| Formula | Symmetry | System | Functional | Remark | Result |
|---|---|---|---|---|---|
| MnGaCu2Se4 | Aem2 | - | PBEsol | not the ground state | density of states within about 0.4 eV of the Fermi level 0.371 states/eV per atom; spin polarisation near the Fermi level 51.80 %; largest spin moment on one atom 3.914 μB; energy relative to the I-42m order 8.592 meV/atom |
| In6IrSe2S | P1 | Sn-for-In substitution (site 6 of 6), 16.7% Sn doping | HSE06 | doubtful: the average over energy may be far from the value at the Fermi level itself, and can even change the other way | density of states within about 0.4 eV of the Fermi level 0.092 states/eV per atom |
| hcp Zn | - | - | HSE06 | - | density of states within about 0.4 eV of the Fermi level 0.190 states/eV per atom |
| SnAgCuY2 | Pm | - | optB86b-vdW | - | density of states within about 0.4 eV of the Fermi level 0.686 states/eV per atom |
| Cu6GdLaCa | P6_3/mmc | - | r2SCAN | - | density of states within about 0.4 eV of the Fermi level 0.591 states/eV per atom; spin polarisation near the Fermi level 4.43 %; highest zone-centre vibration of the computed cell 220.8 cm⁻¹; largest spin moment on one atom 7.216 μB |
| In2Ca4O | I4_1/amd | Pb-for-Ca substitution (13-fold site), substitution level 1/16 | HSE06 | - | density of states within about 0.4 eV of the Fermi level 0.274 states/eV per atom |
| Al4SrBa | F-43m | - | r2SCAN | - | density of states within about 0.4 eV of the Fermi level 0.472 states/eV per atom |
| Ti3VC2P2 | P-3m1 | +3.6% uniaxial strain along [0001], other dimensions held | r2SCAN-L | - | density of states within about 0.4 eV of the Fermi level 0.483 states/eV per atom |
| ZrScN2 | P4/mmm | - | PBEsol | doubtful | density of states within about 0.4 eV of the Fermi level 0.229 states/eV per atom |
| GaPt2Zr | P6_3/mmc | - | mBEEF | - | density of states within about 0.4 eV of the Fermi level 0.412 states/eV per atom |
| Ba2CaRuO6 | I4/m | S substituting for O (site 1 of 2), 16.7% S | HSE06 | not the ground state | density of states within about 0.4 eV of the Fermi level 0.072 states/eV per atom; spin polarisation near the Fermi level -15.02 %; net spin moment of the cell 2 μB; largest spin moment on one atom 1.078 μB |
| V2WTaGe2 | P4mm | - | mBEEF | - | density of states within about 0.4 eV of the Fermi level 0.623 states/eV per atom |
| RhIr3Cr12 | Fm-3 | - | PBEsol | - | density of states within about 0.4 eV of the Fermi level 1.373 states/eV per atom; energy of mixing from Cr3Ir and Cr3Rh in the Pm-3n structure -0.544 meV/atom |
| Al2ZnCu3 | Immm | - | LDA | - | density of states within about 0.4 eV of the Fermi level 0.196 states/eV per atom |
| Pt5Cr | Pm | ε_[010] = +2.4%, uniaxial | MS-PBEl | - | density of states within about 0.4 eV of the Fermi level 1.058 states/eV per atom; largest spin moment on one atom 2.890 μB |
| CsKAgF5 | Pmmm | 3 + 3 superlattice | LDA | - | density of states within about 0.4 eV of the Fermi level 0.445 states/eV per atom |